Computed values

vacancy-ordered double perovskite Cs2PtBr6 (Fm-3m) by r2SCAN+rVV10 => averaged Cs self-IFC 29 N/m, averaged Pt self-IFC 333 N/m, averaged Br self-IFC 77 N/m
Ba2TaMoN5 (Cmc21) by r²SCAN => averaged Ba self-IFC 107 N/m, averaged Ta self-IFC 435 N/m, averaged Mo self-IFC 679 N/m, averaged N self-IFC 230 N/m
SrAl2(P2O7)2 (P-1, No. 2) by r²SCAN => averaged Sr self-IFC 95 N/m, averaged Al self-IFC 316 N/m, averaged P self-IFC 1062 N/m, averaged O self-IFC 396 N/m
LuP3O9 (Cc, No. 9) by r²SCAN => averaged Lu self-IFC 265 N/m, averaged P self-IFC 1050 N/m, averaged O self-IFC 399 N/m
LiDyO2 (Pnma, No. 62) by r²SCAN => averaged Li self-IFC 81 N/m, averaged Dy self-IFC 257 N/m, averaged O self-IFC 161 N/m
Ba5Ir2O9 (P321) by r²SCAN => averaged Ba self-IFC 102 N/m, averaged Ir self-IFC 623 N/m, averaged O self-IFC 150 N/m
CrGeSe3 (R-3, No. 148) by r2SCAN+rVV10 => averaged Cr self-IFC 157 N/m, averaged Ge self-IFC 232 N/m, averaged Se self-IFC 126 N/m
CuTi2O5 (C2/c, No. 15) by r²SCAN => averaged Cu self-IFC 170 N/m, averaged Ti self-IFC 357 N/m, averaged O self-IFC 206 N/m